{"compound": "monoclinic zirconium tin platinum sulfide (Zr2SnPtS8)", "space_group": "C2/m, no. 12", "method": "PBE+D3(BJ)", "volume of the conventional unit cell (24 atoms) [Å³]": 506.6, "volume per atom [Å³]": 21.11}
{"compound": "orthorhombic CN3V3Zr", "space_group": "Amm2, no. 38", "method": "PET-OMAD-S (machine-learned potential)", "volume of the conventional unit cell [Å³]": 151.0, "number of formula units Z": 2}